According to SevenNet-l3i5 (machine-learned potential), RhTa (space group P4/mmm) has an E_f of -0.5 eV per atom. At the PBEsol level, InSb₂ (space group P6/mmm) shows an E_f of 0.1 eV per atom.